First-principles data

formula & symmetry & case & functional & E$_{vac}$ − E$_{VBM}$ (HSE06) [eV] & HSE06 electron affinity of the most stable surface [eV] \\
\hline
Pb$_2$TeO$_5$(100) surface & C2/c & - & HSE06, as a correction to r²SCAN+rVV10 & 6.02 & 2.58 \\
CdZn$_2$Se$_3$ (cadmium zinc selenide) & Cc & (010) facet & HSE06, as a correction to r²SCAN+rVV10 & 6.24 & 4.11 \\